When AgCu2Cl6 in P-1 is calculated with r²SCAN+rVV10, the ΔE_hull is 16 meV per atom, the E_coh per atom is 2.86 eV atom⁻¹ and the calculated density is 3.76 g cm⁻³.

We ran r²SCAN+U on triclinic zinc manganese niobium oxide Zn2MnNbO6 in #1 and found that its bulk modulus B0 is 167 GPa.

We ran r²SCAN+rVV10 shifted to the HSE06 gap on orthorhombic C6H7BrN2O2 in #43 and found that its index of refraction along a at a wavelength of 589 nm is 1.80, its nb(589 nm) is 1.94 and its nc(589 nm) is 1.90.

When orthorhombic intermetallic Hf3TiIr6 in #38 is calculated with PBEsol, the electronic density of states near the Fermi level (within about 0.2 eV) is 0.797 states/eV per atom.

We ran r2SCAN on tetragonal intermetallic ZrTa in #129 and found that its interband part of Im ε(ω) at a photon energy of 3 eV is 13 and its interband part of Im ε(ω) at a photon energy of 5 eV is 17.

When CsTlMnCl4 in P21/m is calculated with r²SCAN+U+rVV10, the ΔE_hull is 54 meV per atom, the calculated density is 4.14 g cm⁻³ and the spin-orbit-corrected formation energy per atom is -1.666 eV atom⁻¹.

When ZrNCl monolayer supported on TaS2 is calculated with r²SCAN+rVV10, the Wad (unrelaxed) is 0.242 J m⁻², the interlayer distance is 3.29 Å, the work function Φ of the contact is 6.12 eV and the vacuum level with the sheet relative to that without it is -0.119 eV.

When holes in tetragonal silver aluminum tin telluride AgAlSnTe4 in #82 is calculated with HSE06 with spin–orbit coupling, the peak thermoelectric power factor per relaxation time at 300 K for a thermopower magnitude of 100 μV/K or more is 2.3 ×10¹⁰ W/(m K² s) and the peak thermoelectric power factor per relaxation time at 600 K for a thermopower magnitude of 100 μV/K or more is 21 ×10¹⁰ W/(m K² s).

When LiNb10O18 in P21/c is calculated with r2SCAN, the ratio of the second-largest to the largest principal plasma energy is 0.83, the solar-weighted absorptance of a planar surface is 71 %, the visible light transmission (VLT) at 10 nm film thickness is 50 %, the plasmonic quality factor −ε1/ε2 at 633 nm is 0.00, the optical reflectance for 633 nm light is 30 % and the ΔR between polarizations at 633 nm is 8 points.

When monoclinic copper aluminum sulfide Cu2AlS3 in #9 is calculated with r2SCAN, the dNN(Al–S) is 2.25 Å and the dNN(Cu–S) is 2.25 Å.

When tetragonal scandium iron platinum silicide Sc2FePt3Si4 in #115 is calculated with r2SCAN (remark: metallic, and in good metals electrons carry most of the heat), the K/μ is 3.42, the longitudinal sound velocity is 4.93 km/s, the speed of sound (transverse waves) is 2.26 km/s, the mean sound velocity vm is 2.55 km/s, the θ_Debye is 303 K and the lower limit of lattice thermal conductivity is 0.84 W/m·K.

We ran MACE-MPA-0 (machine-learned potential) on tetragonal cobalt copper silicide Co2CuSi2 in #127 and found that its lowest zone-center optical phonon frequency (negative if imaginary) is 48.38 cm^-1.

When holes in rhombohedral bismuth indium telluride Bi3InTe6 in #160 is calculated with r²SCAN with spin–orbit coupling (remark: The undoped crystal's own electrons and holes change the coefficient by 10 μV/K or more up to 10¹⁹ per cm³ at 300 K, up to 10²⁰ at 600 K and up to 10²⁰ at 900 K, and the second set's often at heavier doping and lower temperature too. Those values, of which some even have their sign reversed, hang on the gap, and on giving electrons and holes the same relaxation time. r2SCAN usually makes a gap too narrow. HSE06 gives these bands a gap of 0.03 eV), the absolute Seebeck coefficient S(T = 300 K) at doping level N = 1e+18 cm⁻³ is -22 μV K⁻¹, the absolute Seebeck coefficient S(T = 300 K) at doping level N = 1e+19 cm⁻³ is 101 μV K⁻¹ and the absolute Seebeck coefficient S(T = 300 K) at doping level N = 1e+20 cm⁻³ is 80 μV K⁻¹.

We ran r2SCAN on monoclinic CaB2O4 in #4 and found that its calculated direct gap Eg^dir is 7.18 eV.

We ran r²SCAN+U on orthorhombic lanthanum molybdenum oxide LaMoO4 in #63 (temperature: 300 K) and found that its median vg of heat-carrying phonons along the direction of lowest κ is 1.8 km/s and its median phonon lifetime (heat-carrying modes, minimum-κ direction) is 14 ps.

When cristobalite-type BPO4 in I-4 is calculated with AFQMC on cohesion (with the RPA's size correction), the atomisation energy per atom calculated with AFQMC is 5.92 eV atom⁻¹ and the relative correlation contribution to the cohesive energy is 33.2 %.

We ran r2SCAN on YAgS2 in P-421m and found that its rigidity modulus is 32.6 GPa, its Young modulus is 84.8 GPa, its ν is 0.30, its calculated density is 4.94 g cm⁻³, its inverse volume compressibility is 70.6 GPa and its elastic anisotropy (universal index) is 0.22.

We ran r²SCAN+U+rVV10 on monoclinic CoTeO4 in #10 (temperature: 600 K) and found that its median speed of the phonons responsible for heat conduction along the easiest heat-flow direction is 4.1 km/s and its median lifetime of heat-carrying phonons along the direction of highest thermal conductivity is 3.3 ps.

We ran r2SCAN on rhombohedral copper indium fluoride CuInF6 in #148 and found that its rms displacement of Cu along c at 298 K is 0.072 Å, its 298 K rms displacement ⟨u_⊥c²⟩^(1/2) of copper atoms is 0.078 Å, its rms displacement of In along c at 298 K is 0.078 Å, its 298 K rms displacement ⟨u_⊥c²⟩^(1/2) of indium atoms is 0.083 Å, its rms displacement of F along c at 298 K is 0.114 Å and its 298 K rms displacement ⟨u_⊥c²⟩^(1/2) of fluorine atoms is 0.108 Å.

We ran HSE06 on monoclinic potassium sodium cerium oxide K2Na2CeO4 in #12 and found that its calculated direct gap Eg^dir is 3.73 eV and its calculated Eg^SOC is 3.66 eV.

We ran r²SCAN+U on orthorhombic CrSbO4 in #65 and found that its maximum local spin magnetic moment μ_spin within a sphere is 2.44 Bohr magnetons.

When orthorhombic tin germanide SnGe5 in #44 (+4.5% biaxial strain in (010), no Poisson relaxation) is calculated with LDA, the electronic density of states near the Fermi level (within about 0.2 eV) is 0.057 states/eV per atom, the strain energy per atom is 43.66 meV per atom and the average in-plane normal stress (+ tensile, − compressive) is 5.878 GPa.

When AlSiS in R-3m (-0.75% biaxial strain in the (0001) plane) is calculated with PBEsol on HSE06 bands with spin–orbit coupling (remark: doubtful), the direction-averaged μe at 300 K is 66.15 cm² V⁻¹ s⁻¹, the μe,⊥(300 K) along the strain-plane normal is 55.15 cm² V⁻¹ s⁻¹ and the μh,⊥ (⊥ to strained plane, T = 300 K) is 0.000 cm² V⁻¹ s⁻¹.

We ran r2SCAN on hexagonal intermetallic Y10OsAl3 in #194 and found that its interstitial electron count per f.u. is 0.89.

We ran r2SCAN on monoclinic thallium silver manganese oxide Tl2Ag2MnO6 in #12 and found that its formation energy per atom is -0.89 eV atom⁻¹.

When tetragonal strontium magnesium iridium silicide SrMgIr2Si in #129 is calculated with PBEsol with spin–orbit coupling, the EPC constant λ is 0.17, the percentage of the electron-phonon coupling constant λ from the three lowest branches is 22 %, the superconducting transition temperature is 0.00 K, the superconducting Tc from anisotropic theory is 0.00 K, the Sommerfeld constant γ including the electron-phonon factor (1 + λ) is 3.7 mJ/(K² mol of formula units) and the N_↑(EF) + N_↓(EF) is 0.27 per eV per atom.

We ran r²SCAN+rVV10 on P-3m1 CaMg2Sb2(0001) on I-42d ZnGeP2(110) and found that its work of interfacial separation is 0.86 J m⁻², its shortest interatomic distance across the interface is 2.44 Å and its potential step due to the interface dipole is -1.83 eV.

When monoclinic palladium silver selenide Pd4AgSe in #11 is calculated with r2SCAN, the Bader volume averaged over Pd sites is 16.4 Å3, the Bader volume averaged over Ag sites is 16.4 Å3 and the Bader volume averaged over Se sites is 18.1 Å3.

When tetragonal nickel platinum germanide Ni2PtGe in #140 is calculated with r2SCAN, the average Ni Bader charge is 0.12 e, the average Pt Bader charge is -0.75 e and the average Ge Bader charge is 0.51 e.

When NiZn5 in Amm2 is calculated with r2SCAN, the average interband ε₂ between 800 and 2500 nm is 28.

We ran r2SCAN on trigonal intermetallic Sc3CuGa2 in #164 and found that its electric field gradient Vzz at Cu is 0.27 ×10²¹ V/m², its copper electric field gradient (EFG) asymmetry parameter is 0.00, its unsigned quadrupole coupling constant (QCC) of Cu is 1.44 MHz and its highest Cu NQR frequency is 0.718 MHz.

We ran PET-OMat-S+D3(BJ) (machine-learned potential) on trigonal SiP in #164 (biaxially strained by -1% in the (0001) plane) and found that its average lattice thermal conductivity at 300 K is 64.28 W/m·K, its κ_lat ⊥ c at 300 K is 93.06 W/m·K, its κph ∥ c at 300 K is 6.727 W/m·K and its directionally averaged lattice thermal conductivity at 300 K without isotope scattering is 66.05 W/m·K.